Within r2SCAN+rVV10, Ba2Ge (space group No. 62) is found to have a net magnetic moment μ of 0.00 μ_B/atom.